DFT results

TM gives tricopper silicide [Fm-3m] a unit cell volume of 184.3 Å³ and a number of atoms in the cell of 16.